LiSmAg2P2 (space group P-3m1, trigonal) | PET-OMat-S (machine-learned potential) | volume of the conventional unit cell: 108.7 Å³ | number of formula units Z: 1
Ca2MoCu (space group Cmcm, orthorhombic) | r2SCAN | volume of the conventional unit cell (Z = 40): 4362 Å³
Ag4Zn (space group Immm, orthorhombic) | LDA | unit-cell volume (10 atoms): 156.1 Å³
hexagonal CuS | r2SCAN+D4 | volume of the unit cell (Z = 6): 198.5 Å³